Computed values

Crystal & Symmetry & Functional & Result \\
\hline
AlCsGeO$_4$ & P31c & PBE & conventional cell volume (Z = 2) 246.5 Å³ \\
Cu$_5$Zn$_4$In intermetallic & P4/mmm & r2SCAN & conventional cell volume (10 atoms) 132.6 Å³ \\
potassium gallium silicide (KGaSi) & P6$_3$/mmc & PBEsol & conventional cell volume 158.8 Å³; number of atoms in the cell 6 \\
PbZn(BO3)2 & R-3 & r2SCAN+rVV10 & conventional cell volume (hexagonal axes, 30 atoms) 302.7 Å³ \\
rubidium actinium iodide (RbAc$_2$I$_7$) & Cmmm & r2SCAN+rVV10 & conventional cell volume 1072 Å³; number of formula units Z 2; volume per atom 53.61 Å³ \\
Ba$_2$Ge$_5$Pd$_2$Si & Amm2 & HISS & conventional cell volume 422.0 Å³; number of formula units Z 2 \\
FeCoNi$_4$ intermetallic & P2$_1$/m & r2SCAN & conventional cell volume (Z = 2) 129.1 Å³ \\
PtCu$_2$ intermetallic & I4/mmm & PET-OMat-S (machine-learned potential) & conventional cell volume 78.73 Å³; number of atoms in the cell 6 \\
LaCu2AlGe & P4/nmm & r2SCAN & conventional cell volume 182.6 Å³; number of atoms in the cell 10 \\
Na$_3$O$_4$P & Pnma & PBEsol & conventional cell volume 443.2 Å³; number of atoms in the cell 32 \\
strontium gold antimonide (Sr$_2$AuSb) & Amm2 & r2SCAN & conventional cell volume 257.7 Å³; number of formula units Z 2 \\
ordered Cd$_{0.25}$Hg$_{0.25}$Zn$_{0.5}$Te & P3m1 & r2SCAN & conventional cell volume (8 atoms) 255.3 Å³; volume per atom 31.91 Å³ \\
Br$_4$Cs$_2$F$_2$Se & I4/mmm & rMS-RPBEl & conventional cell volume (Z = 2) 727.5 Å³ \\
sodium aluminum fluoride (Na$_5$Al$_3$F$_{14}$) & P4/mnc & PET-MAD (a learned potential that was trained on r2SCAN), at its own relaxed structure and not DFT's & conventional cell volume 501.6 Å³; number of atoms in the cell 44 \\
AsCaClMg$_3$Se$_2$ & Immm & PET-OMAD-S (machine-learned potential) & conventional cell volume (16 atoms) 347.9 Å³ \\
Yb2O2(CN2) & P-3m1 & r2SCAN & conventional cell volume (Z = 1) 92.54 Å³ \\
thallium palladium selenide (Tl$_2$PdSe$_2$) & Immm & r2SCAN & conventional cell volume 266.8 Å³; number of formula units Z 2 \\
LiMgPS$_4$ & I$\bar{4}$ & r2SCAN & conventional cell volume 319.5 Å³; number of formula units Z 2 \\
GaPSZn & Pmm2 & r2SCAN & conventional cell volume (4 atoms) 80.28 Å³; volume per atom 20.07 Å³ \\
NaPdAg intermetallic & Imma & r2SCAN & conventional cell volume (Z = 4) 230.0 Å³; volume per atom 19.17 Å³ \\
FISr & Pnma & r2SCAN & conventional cell volume (12 atoms) 338.5 Å³; volume per atom 28.21 Å³ \\
Ta2HfSiC4 & P3m1 & HSE06 & conventional cell volume 108.2 Å³; number of atoms in the cell 8 \\
scandium hafnium gold silicide (ScHfAu$_4$Si$_2$) & Amm2 & HSE06 & conventional cell volume (Z = 2) 279.4 Å³ \\
Sc2TiN3 & Cmcm & r2SCAN & conventional cell volume (Z = 4) 255.5 Å³ \\
chalcopyrite As$_2$CdGe & - & HSE06 & conventional cell volume 405.3 Å³; number of atoms in the cell 16 \\
LiV3N4 & P63/mmc & r2SCAN & conventional cell volume 137.4 Å³; number of atoms in the cell 16; volume per atom 8.590 Å³ \\
defect chalcopyrite CdGa2Te4 & I-4 & LDA & conventional cell volume (14 atoms) 421.8 Å³ \\
RbNbS3 & Amm2 & PBEsol & conventional cell volume 235.7 Å³; number of formula units Z 2 \\
gallium aluminum arsenide (GaAl$_3$As$_4$) & Pmm2 & LDA & conventional cell volume 178.4 Å³; number of formula units Z 1; volume per atom 22.30 Å³ \\
TiRuAl$_2$ intermetallic & F$\bar{4}$3m & SevenNet-0 (machine-learned potential) & conventional cell volume (Z = 4) 235.8 Å³ \\
strontium actinium neptunium nitride (Sr$_2$AcNpN$_4$) & P2/m & r2SCAN & conventional cell volume (8 atoms) 145.0 Å³ \\
hafnium nickel germanide (HfNiGe$_2$) & Pmmn & PBE & conventional cell volume (Z = 2) 127.6 Å³ \\